Computed values

We ran r2SCAN on intermetallic BaSr2LaIn4 (R-3m) and found that its formation energy relative to the convex hull is 44 meV/atom, its cohesive energy (E_coh) is 2.94 eV/atom, its N(EF) is 0.68 per eV per atom, its unrenormalised electronic heat capacity coefficient is 12.80 mJ/(mol K²) and its ρ_calc is 5.56 g cm⁻³. We ran r2SCAN+rVV10 on barium manganese antimonide (Ba4MnSb4) (P42/nmc) and found that its formation energy relative to the convex hull is 101 meV/atom, its cohesive energy (E_coh) is 3.65 eV/atom, its N(EF) is 0.49 per eV per atom, its unrenormalised electronic heat capacity coefficient is 10.44 mJ/(mol K²), its ρ_calc is 5.08 g cm⁻³ and its DFT+SOC formation energy is -1.044 eV/atom. We ran r2SCAN on intermetallic In6Ga2Sn (C2/m) and found that its cohesive energy (E_coh) is 2.51 eV/atom, its N(EF) is 0.46 per eV per atom, its unrenormalised electronic heat capacity coefficient is 9.72 mJ/(mol K²), its ρ_calc is 6.93 g cm⁻³ and its DFT+SOC formation energy is 0.079 eV/atom. When vanadium tungsten boride (VWB4) (Pmma) (periodic 2/2 multilayer) is calculated with PBEsol+DMFT, the Sommerfeld constant is 7.530 mJ/(mol K²). We ran r2SCAN, harmonic on B2Ba4N4O (Cmce) and found that its upper-to-lower edge frequency ratio of the lowest phonon band gap (r2SCAN, 1 if no gap) is 1.56, its phonon zero-point energy computed with the r2SCAN functional is 66.8 meV/atom and its r2SCAN vibrational entropy at 298 K is 316 J/(mol K). When CaLaPTe (R3m) is calculated with PET-OMAD-S (machine-learned potential), the lowest optical-branch frequency at the BZ center (negative for an imaginary mode) is 91.42 1/cm, the isotropically averaged linear thermal expansion coefficient (TEC) at 300 K is 13.28 10⁻⁶/K, the α⊥c(300 K) is 18.79 10⁻⁶/K, the linear thermal expansion coefficient parallel to the c axis at 300 K is 2.263 10⁻⁶/K, the Grüneisen γ(300 K) is 1.614 and the molar heat capacity at constant pressure and 300 K is 97.20 J/(mol K). We ran r2SCAN on Cu3Sn alloyed with Zn at 9 of 30 Cu positions (remark: it fails the test of stability) and found that its relative formation volume is -5.65 %, its formation energy is 0.0330 eV/atom and its energy relative to competing phases is 0.10 eV/atom. When zirconium titanium indium oxide (Zr2TiInO) (P4/mmm) is calculated with r2SCAN, the formation energy relative to the convex hull is 88 meV/atom, the cohesive energy (E_coh) is 5.55 eV/atom, the N(EF) is 0.57 per eV per atom, the unrenormalised electronic heat capacity coefficient is 6.65 mJ/(mol K²) and the ρ_calc is 7.03 g cm⁻³.